{"compound": "IrGa2Al6", "space_group": "No. 189", "method": "r²SCAN", "ε′(633 nm)": 5.8, "dielectric loss factor ε″ at 633 nm wavelength": 40}